Crystal	Symmetry	Functional	Remark	Result
Ni$_5$Pt$_3$O$_{12}$	R$\bar{3}$	r2SCAN	-	total magnetic moment 0.00 μB/formula unit
Sr$_{23}$MgSn$_4$O$_{32}$	Cmmm	r2SCANh	-	net magnetic moment 0.00 μB/formula unit
FeSbO4	Cmmm	PBEsol	-	magnetic moment 0.00 μB/formula unit
Na$_2$Li$_6$Ir$_6$As$_7$	P$\bar{6}$	r2SCAN+rVV10	-	magnetic moment 0.00 μB per formula unit
Ir$_2$TaGa	P4/mmm	r2SCAN	-	magnetic moment per formula unit 0.00 μB
Y$_2$Se$_3$S	Pc	r2SCAN	-	net moment per formula unit 0.00 μB
CuSbTe	P$\bar{3}$m1	r2SCAN	-	net moment 0.00 μB/formula unit
VSe$_2$	R3m	LDA	other calculations of this phase find no net moment	net magnetic moment 0.55 μB/formula unit
wurtzite AlSb	P6$_3$mc	r2SCAN+D4	-	total moment μ$_{tot}$ 0.00 μB per formula unit
Ti$_2$CoPd$_5$	Pmmm	r2SCAN	-	net moment per formula unit 0.65 μB
Fe5Co4Si3	Imm2	r2SCAN	another spin order may be lower	net moment 16.02 μB/formula unit
Sr$_2$DyRuO$_6$	P2$_1$/c	r2SCAN+rVV10	4f moments left out	magnetic moment 0.00 μB/formula unit
ZrPtGe	Pnma	PBE	-	total moment μ$_{tot}$ 0.00 μB per formula unit
HfSiCl	P4/nmm	r2SCAN+rVV10	-	magnetic moment 0.00 μB/formula unit
TaRe$_2$B	Pnma	PBE	-	magnetic moment 0.00 μB/formula unit
Mo$_2$Pd$_3$Au$_3$	Pmmn	PBEsol	another spin order may be lower	total moment μ$_{tot}$ 0.89 μB per formula unit